First-principles data

Crystal; Symmetry; Theory; Bulk modulus B [GPa]
Sr3Sn2As4; C2/c; r2SCAN+rVV10; 43